Calculated properties

| crystal | symmetry | case | functional | remark | result | experimental value |
|---|---|---|---|---|---|---|
| In$_{2}$ZrF$_{6}$ | P$\bar{3}$m1 | - | LDA | - | lowest ω$_{opt}$(Γ) (< 0 if imaginary) 30.55 cm^-1 | - |
| CaTaNbCo3 | I4/mmm | - | PBEsol | - | aggregate shear-wave velocity V$_{S}$ 2.350 km/s; elastic Debye temperature θ$_{D}$ 314.0 K | - |
| AgCdInPo3 | Cm | - | r²SCAN | - | computed E$_{g}$ 0.00 eV | - |
| Ti$_{4}$FeN$_{2}$ | Cmcm | - | r²SCAN | - | unscreened free-carrier plasma energy ħω_p 3.02 eV; minimum unscreened ħω_p over polarizations 2.55 eV; lowest plasmon excitation energy 12.95 eV; total solar absorptance of an opaque surface 45 %; light transmittance τ$_{v}$ of a 10 nm layer 21 %; spectral width of the indefinite-permittivity range 0.00 eV | - |
| Pnma Li3PO4(100) on P63/mmc LiNbO2(0001) | - | - | r2SCAN+rVV10 | - | W$_{sep}$ 1.26 J m⁻²; shortest nearest-neighbor distance across the interface 1.80 Å; interfacial dipole energy 1.20 eV | - |
| Na$_{2}$NiZnO$_{4}$ | P2/m | - | HISS | doubtful | computed minimum direct band gap 2.034 eV | - |
| AgCO$_{3}$ | C2/c | - | r²SCAN | - | average electron effective mass 8.40 m₀ | - |
| Y (0001)/1L PtSe$_{2}$ contact | - | - | r2SCAN+rVV10 | the sheet didn't stay whole | unrelaxed separation energy per unit area 2.99 J m⁻²; out-of-plane spacing between the 2D layer and the electrode 1.90 Å; WF of the contact 3.32 eV; vacuum level shift on adding the 2D layer 1.53 eV | - |
| HfZn$_{3}$ | Cmcm | non-spin-polarized | r2SCAN+rVV10 | - | ΔE$_{f}$ -0.24 eV/atom | - |
| CaIr2P | I41/amd | - | r²SCAN | - | Fermi-level DOS projected onto Ca 3d orbitals (per eV per Ca atom) 0.089; Fermi-level DOS projected onto Ir 5d orbitals (per eV per Ir atom) 0.21; Fermi-level DOS projected onto P 3p orbitals (per eV per P atom) 0.13 | - |
| La2MgSnO6 | R-3 | - | r2SCAN shifted to the HSE06 gap | - | optical absorption edge at 1 μm⁻¹ (direct transitions only) 6.11 eV; computed absorption onset relative to the band gap 0.12 eV; optical absorption edge at 10 μm⁻¹ (direct transitions only) 6.30 eV; 589 nm absorption coefficient due to k-conserving transitions 0.00 per μm; ideal PCE at 0.5 μm absorber thickness (direct transitions only) 0.0 % | - |
| Li5NBr2 | Immm | +3% biaxial strain in the (001) plane, other dimensions held | DD-RSH-CAM | - | computed minimum direct band gap 4.340 eV | - |
| Pr$_{2}$MoB$_{2}$O$_{9}$ | P$\bar{1}$ | substitutional Be impurity at the B site ($\mathrm{Be_{B}}$), 2i site at (0.24, 0.75, 0.84), under the growth conditions most favorable for the defect | r2SCAN with HSE06 band edges | - | formation energy (charge +1, Fermi level at VBM) 1.12 eV; formation energy (charge 0, Fermi level at VBM) 2.38 eV; formation energy (charge -1, Fermi level at VBM) 3.63 eV | - |
| Na2CdUBr8 | P2/m | - | HSE06 | - | computed E$_{g}$ 3.00 eV | - |
| Y$_{8}$GeP$_{3}$S$_{4}$ | R$\bar{3}$m | neutral vacant P site ($\mathrm{Va_{P}}$), simulation box of 32 atoms | r²SCAN | - | average displacement of first-nearest-neighbor atoms away from the defect site 0.042 Å; maximum change in position of a host atom 0.048 Å | - |
| MgSiAsP | I2$_{1}$2$_{1}$2$_{1}$ | n-type carriers | HSE06+SOC | - | thermopower S with 1e+18 carriers/cm³ at 600 K -459 μV/K; thermopower S with 1e+19 carriers/cm³ at 600 K -268 μV/K; thermopower S with 1e+20 carriers/cm³ at 600 K -127 μV/K | - |
| β-Ga2O3 | C2/m | Ca on Ga's site next to interstitial Li | r²SCAN | - | binding energy of the complex (positive means attraction) for ($\mathrm{Ca_{Ga}}$–$\mathrm{Li_{i}}$) (q = +1) formed from $\mathrm{Ca_{Ga}}$ (q = 0) + $\mathrm{Li_{i}}$ (q = +1) 0.29 eV; binding energy of the complex (positive means attraction) for ($\mathrm{Ca_{Ga}}$–$\mathrm{Li_{i}}$) (q = 0) formed from $\mathrm{Ca_{Ga}}$ (q = -1) + $\mathrm{Li_{i}}$ (q = +1) 0.56 eV | - |
| LaY$_{2}$MgCo | P4/mmm | - | r²SCAN | - | R(450 nm) 51 %; R(550 nm) 54 %; R(633 nm) 58 %; R(650 nm) 59 % | - |
| Ti (10$\bar{1}$1)/1L SnSe contact | - | - | r2SCAN+rVV10 | the sheet didn't stay whole | unrelaxed separation energy per unit area 4.26 J m⁻²; WF of the contact 4.06 eV; vacuum level shift on adding the 2D layer 0.159 eV | - |
| Sr2TiO(PO4)2 | Cc | Ti vacancy, in the growth that favours it most | r2SCAN with HSE06 band edges | - | formation energy (charge +2, Fermi level at VBM) 2.96 eV; formation energy (charge +1, Fermi level at VBM) 3.64 eV; formation energy (charge -1, Fermi level at VBM) 7.96 eV; formation energy (charge -3, Fermi level at VBM) 12.81 eV; formation energy (charge -4, Fermi level at VBM) 14.62 eV | - |
| Ti$_{2}$TaNb$_{5}$ | I4/mmm | - | r²SCAN | - | ΔE$_{f}$ 0.04 eV/atom | - |
| HgCdS$_{2}$ | Pmn2$_{1}$ | S on the Hg site ($\mathrm{S_{Hg}}$), in the growth regime where the defect forms most readily | r2SCAN+rVV10 with HSE06 band edges | further charges may be stable | formation energy (charge +3, Fermi level at VBM) 0.99 eV; formation energy (charge +2, Fermi level at VBM) 0.80 eV; formation energy (charge +1, Fermi level at VBM) 1.04 eV; formation energy (charge 0, Fermi level at VBM) 1.61 eV | - |
| LiMgAl3H12 | P21/c | - | r²SCAN | - | electron effective mass for density of states calculations 2.5 m₀; 300 K effective density of conduction-band states N$_{C}$ 9.7e+19 cm^-3; energy difference between the first and second conduction bands 0.00 eV; hole effective mass 5.6 m₀; hole DOS mass m$_{dh}$ 9.0 m₀; effective valence band density of states (300 K) 6.8e+20 cm^-3 | - |
| Ti3Ru2Sn3 | P-62m | - | r²SCAN | - | second-order elastic constant C$_{11}$ 234 GPa; second-order elastic constant C$_{12}$ 116 GPa; second-order elastic constant C$_{13}$ 81.1 GPa; second-order elastic constant C$_{33}$ 252 GPa; second-order elastic constant C$_{44}$ 65.1 GPa | - |
| Sr$_{6}$CdZr(BO$_{3}$)$_{6}$ | R$\bar{3}$ | - | r²SCAN | - | magnetization M 0.00 Bohr magnetons per atom | - |
| PtTeS on MoO3 | - | - | HSE06 with r2SCAN's spin-orbit shift | unreliable, as it has next to no gap | computed band gap of MoO$_{3}$ 3.04 eV; computed band gap of PtTeS 1.23 eV | - |
| Sr3Fe2O5 | Cmmm | - | r2SCAN+U | - | first-order pressure coefficient of the electronic gap -8.9 meV/GPa; computed bandgap volume deformation potential α$_{V}$ 0.74 eV; computed direct-gap volume deformation potential a$_{V}$ 0.57 eV; volume dependence of the magnetic moment, ∂ln m/∂ln V 0.06; bulk modulus of elasticity 82.8 GPa | - |
| Cd$_{3}$SnSe$_{4}$ | P4/mmm | neutral Sn on the Cd site ($\mathrm{Sn_{Cd}}$) (site 2 of 2), simulation box of 32 atoms | BEEF-vdW | - | electronic DOS in a window of about ±0.4 eV centered on the Fermi energy 0.176 states/eV per atom | - |
| Ge$_{3}$Si$_{3}$C$_{2}$ | Pmm2 | -3.6% [001] uniaxial strain, lateral dimensions fixed | r²SCAN | doubtful: the gap is so narrow that the bands may be crossed or inverted | computed minimum direct band gap 0.019 eV | - |
| cobalt digermanide (CoGe$_{2}$) | Cmce | +1.5% equibiaxial strain in (001) | HSE06 | - | computed E$_{g}$ 0.00 eV | unstrained CoGe2 (phase not stated): band gap 0 eV (metallic, no gap) |
| La$_{4}$Bi$_{2}$O$_{9}$ | P1 | interstitial Bi ($\mathrm{Bi_{i}}$) | r2SCAN with HSE06 band edges | further charges may be stable | ZPL energy for hole capture by the -1 charge state 1.91 eV; Franck-Condon shift d$_{FC}$ for capture of a hole by a center of charge -1 0.67 eV; peak emission energy E$_{em}$ for hole capture at charge -1 (if radiative) 1.24 eV; emission FWHM at 300 K for hole capture in charge state -1 0.47 eV | - |
| CsCuF$_{3}$ | P4/mbm | - | HSE06 | - | ΔE$_{f}$ -2.28 eV/atom | - |